Calculated properties

Calculations on Nb4AlSb2 in I4/mcm with r²SCAN yield a unit cell volume (28 atoms) of 550.2 Å³.
With r²SCAN, we obtain for MoB2 (molybdenum diboride) in P6_3/mmc a unit cell volume (12 atoms) of 109.5 Å³ and a volume per atom of 9.122 Å³.